Simulation summary

- Hf2TiSiO8 (P2/m, no. 10): DFT (r2SCAN) average distance from the Ti site to its 6 nearest neighbors 1.972 Å